Simulation summary

crystal  space group  functional  remark  result
NiCuAl  #63  DFT (PBEsol)  -  cell volume (12 atoms) 139.5 Å³
FeGa  #221  DFT (PBEsol)  -  cell volume (Z = 1) 23.28 Å³; volume per atom 11.64 Å³
NiMnSb  #119  DFT (PBE)  not the ground state  cell volume 104.2 Å³; number of atoms in the cell 6
N$_2$S$_4$O$_2$  #2  r²SCAN+rVV10  -  cell volume (16 atoms) 289.3 Å³
BaP$_3$  #12  DFT (r2SCAN)  -  cell volume (Z = 4) 400.6 Å³; volume per atom 25.04 Å³
HfZrN$_2$  #141  r²SCAN+rVV10  -  cell volume 188.0 Å³; number of atoms in the cell 16; volume per atom 11.75 Å³
ZrSn$_3$S$_8$  #164  PET-MAD-S 1.6+D3(BJ) (machine-learned potential)  -  cell volume 275.5 Å³; number of atoms in the cell 12
K$_3$Ta$_2$AsSe$_{11}$  #9  DFT (PBE)  -  cell volume (68 atoms) 2047 Å³; volume per atom 30.10 Å³
MgLu$_3$O  #221  hybrid DFT (HSE06)  -  cell volume (5 atoms) 105.1 Å³
ruthenium monoboride (RuB)  #71  r²SCAN+SOC  -  cell volume (8 atoms) 82.04 Å³
SrZnAg  #187  optB88-vdW  -  cell volume 79.19 Å³; number of formula units Z 1; volume per atom 26.40 Å³
Fr2EuAgBr6  Fm-3m  r²SCAN+rVV10  -  cell volume (Z = 4) 1426 Å³
La2Pt2BiSb  P-4m2  DFT-LDA  -  cell volume 155.6 Å³; number of formula units Z 1; volume per atom 25.94 Å³
Sc2S2Se  I-4m2  WC  -  cell volume (10 atoms) 236.9 Å³
MgAg$_2$  #15  PET-OMAD-S (machine-learned potential)  -  cell volume 206.0 Å³; number of formula units Z 4
W$_3$MoO$_{12}$  #8  DFT (r2SCAN)  -  cell volume 449.5 Å³; number of atoms in the cell 32